First-principles data

BaTixGe1−xO3 (x = 0.75)–BaxCa1−xHfO3 (x = 0.5) heterointerface on BaTi0.75Ge0.25O3(001)
functional: a dielectric-dependent hybrid+SOC
remark: this method failed a lab check: barrier for electrons
electron barrier from the first layer into the second: 2.006 eV

Zr2FePdSb2 (I-42d), at 600 K
functional: r2SCAN meta-GGA
cubic forces at classical thermal displacements percent of harmonic: 18
four phonon percent of heat carrying phonons scattering: 6
tunnelling percent of conductivity: 6